DFT results

GFN1-xTB (tight binding) predicts that Ti3AlN4 in Pm-3m has a unit cell volume of 65.91 Å³ and a number of formula units Z of 1. r2SCAN+rVV10 predicts that monoclinic NaSbS2 in C2/c has a unit cell volume (Z = 4) of 378.2 Å³. MACE-MPA-0 (machine-learned potential) gives LaMg2Zn2 in C2/m (remark: doubtful: it relaxed to a cell whose proportions differ from the given one's by over 8%) a unit cell volume (Z = 2) of 238.9 Å³. r2SCAN+rVV10 predicts that Ba4GeAs4 in P-43n has a unit cell volume (72 atoms) of 2405 Å³. DFT-PBEsol gives Sn3Ge3N8 in Pm a unit cell volume of 198.9 Å³ and a number of atoms in the cell of 14. DFT-r2SCAN gives Sr3Al2W2O12 in P-4m2 a unit cell volume (Z = 1) of 224.4 Å³ and a volume per atom of 11.81 Å³. DFT-HSE06 gives InGa2Al2N5 in I4mm a unit cell volume of 193.5 Å³ and a number of formula units Z of 2. DFT (LDA) predicts that BTe in Fmm2 has a unit cell volume (16 atoms) of 329.5 Å³ and a volume per atom of 20.59 Å³. DFT-r2SCAN predicts that Sc2Ru3In in Cmmm has a unit cell volume of 195.7 Å³ and a number of atoms in the cell of 12. DFT (LDA) gives AgCu2SbTe4 in I-42m a unit cell volume (16 atoms) of 456.0 Å³. PET-OMAD-S (machine-learned potential) gives cubic antiperovskite Na3OCl a unit cell volume of 90.35 Å³, a number of atoms in the cell of 5 and a volume per atom of 18.07 Å³. OFR2 gives Sc4Sb3Se in Cmmm a unit cell volume of 377.8 Å³, a number of formula units Z of 2 and a volume per atom of 23.61 Å³. SevenNet-l3i5 (machine-learned potential) predicts that CsTlSnF6 in P3m1 has a unit cell volume (Z = 1) of 187.8 Å³ and a volume per atom of 20.87 Å³. mBEEF gives Hf4CB3 in P4/mmm a unit cell volume of 106.7 Å³, a number of formula units Z of 1 and a volume per atom of 13.34 Å³. DFT-r2SCAN predicts that NpRh2Sn in Fm-3m has a unit cell volume of 299.5 Å³ and a number of formula units Z of 4. DFT-r2SCAN predicts that CsLiHgTe2 in Cmme has a unit cell volume of 741.9 Å³, a number of formula units Z of 4 and a volume per atom of 37.09 Å³. SevenNet-l3i5 (machine-learned potential) predicts that In8N7Sb in Cm has a unit cell volume (32 atoms) of 578.0 Å³. RPBE predicts that BiSn in Fm-3m has a unit cell volume of 265.7 Å³ and a number of formula units Z of 4. EAM (force field) gives PdPt4Ni3 in P4mm a unit cell volume (Z = 1) of 106.3 Å³. GFN1-xTB (tight binding) predicts that In2Al3As4P in Imm2 has a unit cell volume of 466.3 Å³, a number of formula units Z of 2 and a volume per atom of 23.32 Å³. r2SCAN+rVV10 gives KNaLi2Ge12P12 in Pm a unit cell volume of 608.7 Å³, a number of atoms in the cell of 28 and a volume per atom of 21.74 Å³. DFT-r2SCAN gives CuAlF5 in Immm a unit cell volume (14 atoms) of 158.8 Å³. r2SCAN+rVV10 predicts that ThGeO4 in I41/a has a unit cell volume (Z = 4) of 304.1 Å³ and a volume per atom of 12.67 Å³. MACE-MPA-0 (machine-learned potential) predicts that InGaAl10Sb2As10 in Fmm2 has a unit cell volume of 2375 Å³ and a number of formula units Z of 4. DFT-PBEsol predicts that Ta8NiSi3 in P422 has a unit cell volume (12 atoms) of 188.2 Å³. PET-MAD-S 1.6 (machine-learned potential) gives TiMo3N4 in P2/m a unit cell volume of 79.68 Å³ and a number of atoms in the cell of 8. GFN1-xTB (tight binding) predicts that AlGa3O6 in Cm has a unit cell volume of 221.1 Å³, a number of atoms in the cell of 20 and a volume per atom of 11.05 Å³. r2SCAN+rVV10 predicts that Bi8Te3 in R-3m has a unit cell volume (hexagonal axes) of 1157 Å³ and a number of atoms in the cell of 33. SevenNet-l3i5 (machine-learned potential) gives MnReGe2 in P21 a unit cell volume (8 atoms) of 116.3 Å³ and a volume per atom of 14.53 Å³. DFT-r2SCAN predicts that Ti4AlCNO in Imm2 has a unit cell volume of 371.0 Å³, a number of formula units Z of 4 and a volume per atom of 11.59 Å³. DFT-r2SCAN gives Fe2Pt in C2/m a unit cell volume (12 atoms) of 158.6 Å³. GFN1-xTB (tight binding) gives SnGe in F-43m a unit cell volume of 226.2 Å³ and a number of formula units Z of 4.